Calculated properties

As7Ga6In (R3m) | PET-OMAD-S (machine-learned potential) | volume of the conventional unit cell (hexagonal axes) 986.8 Å³ | number of atoms in the cell 42 | volume per atom 23.50 Å³
Al3Ga3Ni4V2 (I4/mmm) | HSE06 | unit cell volume 300.1 Å³ | number of formula units Z 2
Mo3Sb2V3 (R32) | PET-OMAD-S (machine-learned potential) | cell volume V (hexagonal axes) 366.7 Å³ | number of formula units Z 3
LiMn3O4 (C2/m) | r2SCAN+U | volume of the unit cell 322.2 Å³ | number of formula units Z 4
CrMnB8 (C2/m) | PBE | volume of the conventional unit cell 147.6 Å³ | number of formula units Z 2
AlHg3 (I4/mmm) | PBE | volume of the conventional unit cell 191.4 Å³ | number of formula units Z 2
Mo2NiO7 (P2_12_12) | r2SCAN+U | cell volume V 300.0 Å³ | number of formula units Z 2 | volume per atom 15.00 Å³
GeNiO3 (R3c) | rigid-ion Morse (force field) (remark: not the ground state) | unit cell volume (hexagonal axes, 30 atoms) 284.6 Å³
CoNi2S6 (Pnnm) | r2SCAN | cell volume 273.8 Å³ | number of formula units Z 2
NaCl-type lanthanum mononitride | vdW-DF2 | unit cell volume 158.7 Å³ | number of atoms in the cell 8
C3Nb2Ta2 (R3m) | r2SCAN | unit cell volume (hexagonal axes, Z = 3) 260.3 Å³
stannous sulfide (Pnma) | HSE06+D3 | unit cell volume 184.5 Å³ | number of atoms in the cell 8 | volume per atom 23.06 Å³
Ge3O12Sc4 (P-1) | r2SCAN | unit cell volume 197.4 Å³ | number of formula units Z 1
Cr3Ni (Pm-3n) | MEAM (force field) | volume of the conventional unit cell 96.77 Å³ | number of formula units Z 2
AgSe3SrY (Cmcm) | LDA | cell volume V (24 atoms) 570.5 Å³
CdGa26P26S (R3m) | r2SCANh | cell volume (hexagonal axes, Z = 3) 3295 Å³
CuIn2AsSe2 (I-4m2) | r2SCAN+rVV10 | unit cell volume (12 atoms) 306.2 Å³ | volume per atom 25.52 Å³
Zr2B2N (P-6m2) | r2SCAN | unit cell volume (Z = 2) 110.0 Å³ | volume per atom 11.00 Å³
GeS2 (Cc) | r2SCAN+rVV10 | unit-cell volume 604.3 Å³ | number of atoms in the cell 24 | volume per atom 25.18 Å³
Al2InNP2 (Imm2) | r2SCAN | unit cell volume (12 atoms) 219.1 Å³
AsCoRu (F-43m) | WC | conventional cell volume 169.6 Å³ | number of formula units Z 4
S2SeSn3 (P-3m1) | PBEsol | unit cell volume (Z = 1) 147.3 Å³
S4TiW (Imma) | r2SCAN | cell volume V 449.0 Å³ | number of formula units Z 4 | volume per atom 18.71 Å³
Cu3NaO12Ru2Zn2 (Pn-3) | r2SCAN+U | unit cell volume 404.0 Å³ | number of atoms in the cell 40